Computed values

V3TiC2Ge2 in P3m1 was studied in r2SCAN+SOC, where its atomic volume equals 12.1 Å³/atom.